With r2SCAN+rVV10, we obtain for Cs4BaI6 (space group P4/mmm) (remark: without LO-TO splitting) a highest zone-center phonon frequency of 96 cm⁻¹. With GGA-PBEsol, we obtain for trigonal BeZn2S3 (space group P3m1) (+3% equibiaxial strain in (10-10)) (remark: without LO-TO splitting) a highest zone-center phonon frequency of 553 cm⁻¹.